Computed values

[r2SCAN+rVV10 with HSE06 band edges] chalcopyrite Ga₂SbAs, Sbᵢ center: unpaired-spin count for q = +1 = 0.00, unpaired-spin count for q = 0 = 1, unpaired-spin count for q = -1 = 0.00